Computed values

- orthorhombic Ce2Ir3Si5 (Ibam, No. 72): r2SCAN meta-GGA plasma frequency 1.36 eV, rms Fermi velocity 1.44 ×10⁵ m/s, resistivity times mean free path 46.7 ×10⁻¹⁶ Ω m², lowest plasma frequency 0.88 eV, highest plasma frequency 1.94 eV, resistivity times mean free path along best axis 28.0 ×10⁻¹⁶ Ω m²
- Ba3SiS4O (R3m): PBEsol+SOC calculated band gap 2.78 eV